Calculated properties

DFT (r2SCAN) run on La₃SnO₆ (space group Cmc2₁) finished: interband imaginary permittivity ε″ at 0.5 eV = 1.2, interband imaginary permittivity ε″ at 0.75 eV = 1.3, interband imaginary permittivity ε″ at 1 eV = 1.5, interband imaginary permittivity ε″ at 1.25 eV = 2.2, interband imaginary permittivity ε″ at 1.5 eV = 3.1, interband imaginary permittivity ε″ at 2 eV = 0.92
r2SCAN+rVV10 run on C₈H₁₂Ag₂FeN₄O₂S₂ (space group P2₁/c) finished: n(Ag 4d) per atom summed over filled states = 9.7, occupied Ag 4d band centre relative to the VBM = -4.09 eV, n(Fe 3d) per atom summed over filled states = 6.5, occupied Fe 3d band centre relative to the VBM = -1.04 eV, n(C 2p) per atom summed over filled states = 3.0, occupied C 2p band centre relative to the VBM = -5.61 eV
DFT (r2SCAN) run on Ca₄PdZn₃ (space group Pmm2) finished: C11 = 45.9 GPa, C12 = 29.8 GPa, C13 = 29.0 GPa, C22 = 65.4 GPa, C23 = 29.8 GPa, C33 = 55.3 GPa
PBEsol+DMFT run on Sr₂ScFe₃O₉ (space group P-3m1) finished: largest long-lived d-shell local moment in the paramagnetic state = 4.015 μB, maximum short-time (τ = 0) d-shell moment = 4.136 μB